Computed values

AgGaSe2 (space group P4_2/m)
functional: DFT-PBEsol
entropy at 298.15 K: 174.16 J/(mol K)
expt.: AgGaSe2 (I-42d): standard entropy = 159.6 J/(mol K) (298 K, EMF)

CaMg2Sb2 (space group P-3m1), at 6 GPa
functional: PET-OMAD-S (machine-learned potential)
entropy at 298.15 K: 163.60 J/(mol K)

NiAs-type CoSb (space group P6_3/mmc)
functional: PET-OMAD-S (machine-learned potential)
entropy at 298.15 K: 65.42 J/(mol K)
expt.: standard entropy = 70.7 J/(mol K) (hexagonal, 298 K)

TaNb2N3 (space group R32)
functional: PET-OMAD-S (machine-learned potential)
entropy at 298.15 K: 98.88 J/(mol K)